DFT results

[r²SCAN+U] Sr3CeFe2O9 [P-3m1]: d_NN(Fe–O) = 1.90 Å, d_NN(Ce–O) = 2.18 Å, d_NN(Sr–O) = 2.65 Å
[r2SCAN] Sr₃Pd₄Sn₄ [C2/m, no. 12]: d_NN(Pd–Sn) = 2.64 Å, d_NN(Sr–Pd) = 3.33 Å
[r2SCAN] Li4ZrS4 [C2/m]: d_NN(Li–S) = 2.41 Å, d_NN(Zr–S) = 2.56 Å
[r²SCAN+rVV10] Zr₃TaTe₈ [R-3m, no. 166]: d_NN(Ta–Te) = 2.82 Å, d_NN(Zr–Te) = 2.89 Å
[r2SCAN] La₅ScMg₄ [P4/mmm, no. 123]: d_NN(La–Mg) = 3.42 Å, d_NN(La–Sc) = 3.47 Å
[r²SCAN+U] K₂Cu₃FeF₁₂ [P1, no. 1]: d_NN(Cu–F) = 1.87 Å, d_NN(Fe–F) = 1.90 Å, d_NN(K–F) = 2.71 Å
[r2SCAN] PbC₄N₆ [Pnma, no. 62]: d_NN(C–N) = 1.17 Å, d_NN(Pb–N) = 2.65 Å
[r2SCAN] MgZrRh [Pnma, no. 62]: d_NN(Mg–Rh) = 2.66 Å, d_NN(Zr–Rh) = 2.66 Å